Simulation summary

- Y₂Pd₃AuSi₄ (P4̄m2): r2SCAN absorption cross section per unit volume of a small sphere in water from 400 to 700 nm 20 μm²/μm³, absorption cross section per unit volume of a small sphere in water from 700 to 1350 nm 7.3 μm²/μm³